Simulation summary

At the r2SCAN level, the 119Sn Mössbauer spectrum of SnK (space group I41/acd) shows a δIS (Sn, rel. to CaSnO3 or SnO2) of 2.31 mm/s, a quadrupole splitting ΔEQ of Sn of 0.49 mm/s, a Vzz at the Sn nucleus of -5.48 ×10²¹ V/m² and an asymmetry parameter η of the Sn EFG tensor of 0.72.
According to r2SCAN, the 119Sn Mössbauer spectrum of SnBe2Sr2O6 (space group R-3m) has a δIS (Sn, rel. to CaSnO3 or SnO2) of -0.03 mm/s, a quadrupole splitting ΔEQ of Sn of 0.26 mm/s, a Vzz at the Sn nucleus of -3.18 ×10²¹ V/m² and an asymmetry parameter η of the Sn EFG tensor of 0.00.
According to r2SCAN, the 119Sn Mössbauer spectrum of SnRh6Ta (space group P4/mmm) has a δIS (Sn, rel. to CaSnO3 or SnO2) of 1.51 mm/s, a quadrupole splitting ΔEQ of Sn of -0.24 mm/s, a Vzz at the Sn nucleus of 2.88 ×10²¹ V/m² and an asymmetry parameter η of the Sn EFG tensor of 0.00.
At the r2SCAN level, the 119Sn Mössbauer spectrum of SnAu4Ag5 (space group C2/m) shows a δIS (Sn, rel. to CaSnO3 or SnO2) of 2.34 mm/s, a quadrupole splitting ΔEQ of Sn of -0.28 mm/s, a Vzz at the Sn nucleus of 3.32 ×10²¹ V/m² and an asymmetry parameter η of the Sn EFG tensor of 0.21.
At the r²SCAN+rVV10 level, the 119Sn Mössbauer spectrum of FeSn2C6N6 (space group P-3) shows a δIS (Sn, rel. to CaSnO3 or SnO2) of 3.43 mm/s, a quadrupole splitting ΔEQ of Sn of 1.99 mm/s, a Vzz at the Sn nucleus of -24.0 ×10²¹ V/m² and an asymmetry parameter η of the Sn EFG tensor of 0.00.
According to r2SCAN, the 119Sn Mössbauer spectrum of Mg2Au4Sn (space group C2/m) has a δIS (Sn, rel. to CaSnO3 or SnO2) of 2.09 mm/s, a quadrupole splitting ΔEQ of Sn of -0.38 mm/s, a Vzz at the Sn nucleus of 4.20 ×10²¹ V/m² and an asymmetry parameter η of the Sn EFG tensor of 0.81.
At the r2SCAN level, the 119Sn Mössbauer spectrum of SnPdHf (space group P63mc) shows a δIS (Sn, rel. to CaSnO3 or SnO2) of 1.47 mm/s, a quadrupole splitting ΔEQ of Sn of -0.54 mm/s, a Vzz at the Sn nucleus of 6.46 ×10²¹ V/m² and an asymmetry parameter η of the Sn EFG tensor of 0.00.
According to r2SCAN, the 119Sn Mössbauer spectrum of SnMnNi2O6 (space group R3) has a δIS (Sn, rel. to CaSnO3 or SnO2) of 0.26 mm/s, a quadrupole splitting ΔEQ of Sn of -0.20 mm/s, a Vzz at the Sn nucleus of 2.37 ×10²¹ V/m² and an asymmetry parameter η of the Sn EFG tensor of 0.00.
According to r2SCAN, the 119Sn Mössbauer spectrum of SnPtPd3 (space group Pnma) has a δIS (Sn, rel. to CaSnO3 or SnO2) of 1.48 mm/s, a quadrupole splitting ΔEQ of Sn of -0.15 mm/s, a Vzz at the Sn nucleus of 1.62 ×10²¹ V/m² and an asymmetry parameter η of the Sn EFG tensor of 0.79.
At the r2SCAN level, the 119Sn Mössbauer spectrum of SnRh3 (space group P63/mmc) shows a δIS (Sn, rel. to CaSnO3 or SnO2) of 1.31 mm/s, a quadrupole splitting ΔEQ of Sn of 0.12 mm/s, a Vzz at the Sn nucleus of -1.42 ×10²¹ V/m² and an asymmetry parameter η of the Sn EFG tensor of 0.00.
At the r2SCAN level, the 119Sn Mössbauer spectrum of SnPd5 (space group Cmme) shows a δIS (Sn, rel. to CaSnO3 or SnO2) of 1.47 mm/s, a quadrupole splitting ΔEQ of Sn of 0.19 mm/s, a Vzz at the Sn nucleus of -2.24 ×10²¹ V/m² and an asymmetry parameter η of the Sn EFG tensor of 0.33.
According to r2SCAN, the 119Sn Mössbauer spectrum of Sn2IrNiSr (space group I-4m2) has a δIS (Sn, rel. to CaSnO3 or SnO2) of 1.73 mm/s, a quadrupole splitting ΔEQ of Sn of 0.98 mm/s, a Vzz at the Sn nucleus of -10.7 ×10²¹ V/m² and an asymmetry parameter η of the Sn EFG tensor of 0.81.
According to r2SCAN, the 119Sn Mössbauer spectrum of Zn3Ga2Sn (space group C2/m) has a δIS (Sn, rel. to CaSnO3 or SnO2) of 2.59 mm/s, a quadrupole splitting ΔEQ of Sn of 0.33 mm/s, a Vzz at the Sn nucleus of -3.88 ×10²¹ V/m² and an asymmetry parameter η of the Sn EFG tensor of 0.32.
At the r2SCAN level, the 119Sn Mössbauer spectrum of Sn2Zn2Mg2La (space group R-3m) shows a δIS (Sn, rel. to CaSnO3 or SnO2) of 1.93 mm/s, a quadrupole splitting ΔEQ of Sn of 0.62 mm/s, a Vzz at the Sn nucleus of -7.48 ×10²¹ V/m² and an asymmetry parameter η of the Sn EFG tensor of 0.00.
According to r2SCAN, the 119Sn Mössbauer spectrum of NbSnS2 (space group P-6m2) has a δIS (Sn, rel. to CaSnO3 or SnO2) of 3.38 mm/s, a quadrupole splitting ΔEQ of Sn of -2.61 mm/s, a Vzz at the Sn nucleus of 31.4 ×10²¹ V/m² and an asymmetry parameter η of the Sn EFG tensor of 0.00.
According to r2SCAN, the 119Sn Mössbauer spectrum of SnPdNiHf (space group F-43m) has a δIS (Sn, rel. to CaSnO3 or SnO2) of 1.26 mm/s and a quadrupole splitting ΔEQ of Sn of 0.00 mm/s.
At the r2SCAN level, the 119Sn Mössbauer spectrum of SnInPd4 (space group C2/m) shows a δIS (Sn, rel. to CaSnO3 or SnO2) of 1.44 mm/s, a quadrupole splitting ΔEQ of Sn of -0.32 mm/s, a Vzz at the Sn nucleus of 3.34 ×10²¹ V/m² and an asymmetry parameter η of the Sn EFG tensor of 0.95.
At the r2SCAN level, the 119Sn Mössbauer spectrum of La2ScSn2 (space group P4/mbm) shows a δIS (Sn, rel. to CaSnO3 or SnO2) of 1.86 mm/s, a quadrupole splitting ΔEQ of Sn of -1.29 mm/s, a Vzz at the Sn nucleus of 15.4 ×10²¹ V/m² and an asymmetry parameter η of the Sn EFG tensor of 0.28.
According to r²SCAN+rVV10, the 119Sn Mössbauer spectrum of SnAuAg2Te4 (space group I-42m) has a δIS (Sn, rel. to CaSnO3 or SnO2) of 2.07 mm/s, a quadrupole splitting ΔEQ of Sn of 0.03 mm/s, a Vzz at the Sn nucleus of -0.38 ×10²¹ V/m² and an asymmetry parameter η of the Sn EFG tensor of 0.00.
At the r²SCAN+rVV10 level, the 119Sn Mössbauer spectrum of SnInBiBr6 (space group P-31c) shows a δIS (Sn, rel. to CaSnO3 or SnO2) of 4.26 mm/s, a quadrupole splitting ΔEQ of Sn of -0.06 mm/s, a Vzz at the Sn nucleus of 0.71 ×10²¹ V/m² and an asymmetry parameter η of the Sn EFG tensor of 0.00.
According to r²SCAN+rVV10, the 119Sn Mössbauer spectrum of Sn2(OH)2Cl6·5H2O (space group C2/c) has a δIS (Sn, rel. to CaSnO3 or SnO2) of 0.35 mm/s, a quadrupole splitting ΔEQ of Sn of -0.55 mm/s, a Vzz at the Sn nucleus of 6.62 ×10²¹ V/m² and an asymmetry parameter η of the Sn EFG tensor of 0.26.
At the r²SCAN+rVV10 level, the 119Sn Mössbauer spectrum of Sr2Sn2As2P (space group C2/m) shows a δIS (Sn, rel. to CaSnO3 or SnO2) of 2.26 mm/s, a quadrupole splitting ΔEQ of Sn of 0.47 mm/s, a Vzz at the Sn nucleus of -5.65 ×10²¹ V/m² and an asymmetry parameter η of the Sn EFG tensor of 0.12.
According to r2SCAN, the 119Sn Mössbauer spectrum of Sn2Pb4Sb2O13 (space group Imm2) has a δIS (Sn, rel. to CaSnO3 or SnO2) of 0.06 mm/s, a quadrupole splitting ΔEQ of Sn of 0.53 mm/s, a Vzz at the Sn nucleus of -6.28 ×10²¹ V/m² and an asymmetry parameter η of the Sn EFG tensor of 0.26.
At the r2SCAN level, the 119Sn Mössbauer spectrum of SnPt4La2Ge3 (space group P-4m2) shows a δIS (Sn, rel. to CaSnO3 or SnO2) of 1.67 mm/s, a quadrupole splitting ΔEQ of Sn of 1.07 mm/s, a Vzz at the Sn nucleus of -12.9 ×10²¹ V/m² and an asymmetry parameter η of the Sn EFG tensor of 0.00.
According to r2SCAN, the 119Sn Mössbauer spectrum of Sn2Sc6B (space group Fm-3m) has a δIS (Sn, rel. to CaSnO3 or SnO2) of 1.61 mm/s and a quadrupole splitting ΔEQ of Sn of 0.00 mm/s.
At the r2SCAN level, the 119Sn Mössbauer spectrum of SnCu2La2 (space group Cmmm) shows a δIS (Sn, rel. to CaSnO3 or SnO2) of 1.93 mm/s, a quadrupole splitting ΔEQ of Sn of -1.26 mm/s, a Vzz at the Sn nucleus of 13.9 ×10²¹ V/m² and an asymmetry parameter η of the Sn EFG tensor of 0.75.
According to r2SCAN, the 119Sn Mössbauer spectrum of Sn2LaBa (space group Cmcm) has a δIS (Sn, rel. to CaSnO3 or SnO2) of 2.01 mm/s, a quadrupole splitting ΔEQ of Sn of 1.40 mm/s and an asymmetry parameter η of the Sn EFG tensor of 0.68.
According to r2SCAN, the 119Sn Mössbauer spectrum of half-Heusler SnInLi (space group F-43m) has a δIS (Sn, rel. to CaSnO3 or SnO2) of 1.99 mm/s and a quadrupole splitting ΔEQ of Sn of 0.00 mm/s.
At the r²SCAN+rVV10 level, the 119Sn Mössbauer spectrum of RbLiSnSb2 (space group I-4m2) shows a δIS (Sn, rel. to CaSnO3 or SnO2) of 1.91 mm/s, a quadrupole splitting ΔEQ of Sn of -0.09 mm/s, a Vzz at the Sn nucleus of 1.07 ×10²¹ V/m² and an asymmetry parameter η of the Sn EFG tensor of 0.00.
According to r²SCAN+rVV10, the 119Sn Mössbauer spectrum of SnK5As3 (space group P21/c) has a δIS (Sn, rel. to CaSnO3 or SnO2) of 1.72 mm/s, a quadrupole splitting ΔEQ of Sn of 0.61 mm/s, a Vzz at the Sn nucleus of -6.63 ×10²¹ V/m² and an asymmetry parameter η of the Sn EFG tensor of 0.81.
At the r2SCAN level, the 119Sn Mössbauer spectrum of SnTi4SiC2 (space group P-6m2) shows a δIS (Sn, rel. to CaSnO3 or SnO2) of 2.02 mm/s, a quadrupole splitting ΔEQ of Sn of 2.41 mm/s, a Vzz at the Sn nucleus of -29.1 ×10²¹ V/m² and an asymmetry parameter η of the Sn EFG tensor of 0.00.
According to r2SCAN, the 119Sn Mössbauer spectrum of Bi2SnPt3 (space group Cmcm) has a δIS (Sn, rel. to CaSnO3 or SnO2) of 1.83 mm/s, a quadrupole splitting ΔEQ of Sn of -0.42 mm/s, a Vzz at the Sn nucleus of 5.12 ×10²¹ V/m² and an asymmetry parameter η of the Sn EFG tensor of 0.04.